With r2SCAN, we obtain for open-framework Si (Si24) (Cmcm) (at 600 K) a frequency ω at which the normalized cumulative κL of 100 nm grains reaches 50% of 137 cm-1 and a frequency ω at which the normalized cumulative κL of 100 nm grains reaches 90% of 270 cm-1.